DFT results

[PBEsol+DMFT] Ba₃Hf₂VO₉ (space group P3̄m1): largest lasting moment of a d shell in the paramagnet = 0.980 μB, largest instantaneous moment of a d shell = 1.527 μB
[PBEsol+DMFT] Mn₃NbZn₈ (space group P3m1), using the Ti₃NbZn₈ cell parameters: largest lasting moment of a d shell in the paramagnet = 3.618 μB, largest instantaneous moment of a d shell = 3.716 μB